Calculated properties

r2SCAN meta-GGA run on ZrSiO4 (I41/amd), O vacancy finished: (0/2+) transition level above the valence band = 2.46 eV, (1−/0) acceptor level above the valence band = 5.04 eV, (2−/1−) double acceptor level above the valence band = 5.09 eV
r2SCAN meta-GGA run on PtSi/GaSb (001) Schottky junction finished: areal energy density of the interface = 0.47 J/m^2
r2SCAN meta-GGA run on Pd₂GaGe (P2₁) finished: E_form = -0.5 eV per atom
r2SCAN meta-GGA run on CuAu-I ordered InGaAs2 (P-4m2), Si on In's site next to a vacancy of As, an ordered alloy finished: metastable (1+/2+) double donor level above the valence band = 0.28 eV